Simulation summary

With r2SCAN, we obtain for BiMnS2Br [C2/m] a sulfur 3p band centre (filled states only, valence band top at zero) of -2.90 eV, a number of 4p electrons per bromine atom in filled states of 5.6 and a bromine 4p band centre (filled states only, valence band top at zero) of -2.87 eV.
With r2SCAN+rVV10, we obtain for monoclinic Hg4BiS2Cl5 [P21] a sulfur 3p band centre (filled states only, valence band top at zero) of -2.21 eV, a number of 3p electrons per chlorine atom in filled states of 5.6 and a chlorine 3p band centre (filled states only, valence band top at zero) of -1.91 eV.
With r2SCAN+rVV10, we obtain for tetragonal Tl5Te2Br [I4/mcm] a tellurium 5p band centre (filled states only, valence band top at zero) of -2.19 eV, a number of 4p electrons per bromine atom in filled states of 5.3 and a bromine 4p band centre (filled states only, valence band top at zero) of -3.18 eV.
With r2SCAN+rVV10, we obtain for monoclinic YAgRbCl6 [C2] a chlorine 3p band centre (filled states only, valence band top at zero) of -1.88 eV.
Calculations on hexagonal V2Tl3Br9 [P63/mmc] with r2SCAN+U+rVV10 yield a bromine 4p band centre (filled states only, valence band top at zero) of -2.14 eV.
Calculations on trigonal UHgBaBr6 [P-31c] with r2SCAN+rVV10 yield a uranium 5f band centre (filled states only, valence band top at zero) of -1.18 eV, a number of 4p electrons per bromine atom in filled states of 5.4 and a bromine 4p band centre (filled states only, valence band top at zero) of -3.01 eV.
Calculations on tetragonal PaI4Cl [I4/m] with r2SCAN+rVV10 yield a chlorine 3p band centre (filled states only, valence band top at zero) of -3.75 eV.
With r2SCAN+rVV10, we obtain for rhombohedral RhGeTe3 [R-3] a tellurium 5s band centre (filled states only, valence band top at zero) of -11.41 eV, a number of 5p electrons per tellurium atom in filled states of 4.1 and a tellurium 5p band centre (filled states only, valence band top at zero) of -3.10 eV.
With r2SCAN, we obtain for orthorhombic HfCuKSe2S [Cmcm] a selenium 4p band centre (filled states only, valence band top at zero) of -3.07 eV, a number of 3p electrons per sulfur atom in filled states of 4.9 and a sulfur 3p band centre (filled states only, valence band top at zero) of -3.84 eV.
Calculations on trigonal Ga2Mg2Se2S3 [P-3m1] with r2SCAN+rVV10 yield a sulfur 3p band centre (filled states only, valence band top at zero) of -1.95 eV.
With r2SCAN, we obtain for CuGaCl4 [Pna21] a chlorine 3p band centre (filled states only, valence band top at zero) of -3.95 eV.
With r2SCAN+rVV10, we obtain for orthorhombic Cd3Nd2Ba4Se10 [Cmc21] a selenium 4p band centre (filled states only, valence band top at zero) of -1.64 eV.